DFT results

Crystal	Symmetry	Theory	Result
Ag4 Al1 In3 Sr2	P-4m2	r2SCAN	lightness in the CIE L*a*b* color space 89; CIELAB a* -5; CIELAB yellow-blue coordinate b* 15; CIELAB chroma C* 16
Ti3Ru2Au	P4/mmm	r2SCAN	lightness in the CIE L*a*b* color space 78; CIELAB a* 3; CIELAB yellow-blue coordinate b* -1; CIELAB chroma C* 3
Al1 Fe2 Mg1 Rh4	P4/mmm	r2SCAN	lightness in the CIE L*a*b* color space 81; CIELAB a* 2; CIELAB chroma C* 2
Co3 Ni3 Se8	R-3m	r2SCAN	lightness in the CIE L*a*b* color space 78; CIELAB a* -1; CIELAB yellow-blue coordinate b* 3; CIELAB chroma C* 3
Pt1 Yb2	Pnma	r2SCAN	lightness in the CIE L*a*b* color space 81; CIELAB a* -4; CIELAB yellow-blue coordinate b* 4; CIELAB chroma C* 6
Ni2SbAs	Pbcm	r2SCAN	lightness in the CIE L*a*b* color space 81; CIELAB a* 0.00; CIELAB yellow-blue coordinate b* 20; CIELAB chroma C* 20
ZrCu2	Cmcm	r2SCAN	lightness in the CIE L*a*b* color space 79; CIELAB a* 0.00; CIELAB yellow-blue coordinate b* 5; CIELAB chroma C* 5
Ca2PdZn3Al4	P-4m2	r2SCAN	lightness in the CIE L*a*b* color space 80; CIELAB a* 2; CIELAB yellow-blue coordinate b* 2; CIELAB chroma C* 3
Al4 Au3 Ga1 La2	P-4m2	r2SCAN	lightness in the CIE L*a*b* color space 77; CIELAB a* -3; CIELAB yellow-blue coordinate b* 0.00; CIELAB chroma C* 3
Cu1 Pd1 Rh1 Ti1	F-43m	r2SCAN	lightness in the CIE L*a*b* color space 79; CIELAB a* -6; CIELAB yellow-blue coordinate b* -3; CIELAB chroma C* 7
Rh6 Sb1 Zn5	Immm	r2SCAN	lightness in the CIE L*a*b* color space 77; CIELAB a* -1; CIELAB yellow-blue coordinate b* 1; CIELAB chroma C* 2
Ba2 In1 O6 Te1	Fm-3m	r2SCAN	lightness in the CIE L*a*b* color space 29; CIELAB a* 4; CIELAB yellow-blue coordinate b* 0.00; CIELAB chroma C* 4